{"compound": "Rh6VZn5", "space_group": "Cmmm, orthorhombic", "method": "DFT (r2SCAN)", "bulk modulus B [GPa]": 206}
{"compound": "GeI3Tl", "space_group": "Pnma, orthorhombic", "system": "(010) surface plane, 8.6 Å thin film", "method": "hybrid DFT (HSE06)", "calculated band gap [eV]": 3.1}
{"compound": "Ia-3 Gd2O3(110) on Pa-3 ZnSe2(110)", "method": "r²SCAN+rVV10", "interface separation energy [J/m²]": 0.83, "shortest interatomic distance across the interface [angstrom]": 1.86, "interface dipole Δ [eV]": -1.30}
{"compound": "Au5Ba6", "space_group": "Immm, orthorhombic", "method": "DFT (r2SCAN)", "optical absorption per unit volume of a small spherical particle in water between 400 and 700 nm [μm²/μm³]": 38, "optical absorption per unit volume of a small spherical particle in water between 700 and 1350 nm [μm²/μm³]": 11}
{"compound": "C4NbTi3", "space_group": "I4/mmm, tetragonal", "system": "(100) surface plane", "method": "DFT (r2SCAN)", "surface energy [J/m²]": 1.6}
{"compound": "CoCr3O12Y4", "space_group": "P-1, triclinic", "system": "T/K = 300", "method": "r²SCAN+U", "cubic force at classical thermal amplitudes (% of harmonic)": 14, "4ph percentage of the scattering rate of heat-carrying modes": 5, "off-diagonal contribution to lattice thermal conductivity in percent": 4}
{"compound": "Sn2Ge3SiC2", "space_group": "Pm", "method": "PET-OMat-S (machine-learned potential)", "Hill shear modulus [GPa]": 24.29, "E_VRH [GPa]": 63.63, "max. Γ phonon freq. (computed cell) [cm-1]": 967.3, "VRH Poisson's ratio": 0.310, "polycrystalline P-wave velocity [km s⁻¹]": 4.131, "transverse sound velocity v_t of the polycrystalline aggregate [km s⁻¹]": 2.168}
{"compound": "Ba2CuO6W", "space_group": "C2/m, monoclinic", "method": "DFT (r2SCAN)", "magnetic moment per atom [μ_B/atom]": 0.0}